DFT-r2SCAN predicts that orthorhombic silver thiogallate has a cell volume V of 345.5 Å³ and a number of formula units Z of 4.
optB86b-vdW gives Hg7 K1 Rb1 [P3m1] a cell volume V of 271.0 Å³, a number of formula units Z of 1 and a volume per atom of 30.12 Å³.
CHGNet 0.3.0 (machine-learned potential) gives Cu1 I1 Mn2 O6 [R3] a cell volume V (hexagonal axes, 30 atoms) of 378.6 Å³.
PET-OMat-S (machine-learned potential) predicts that Co1 Hf3 Hg2 Y3 [Amm2] has a cell volume V (18 atoms) of 427.0 Å³.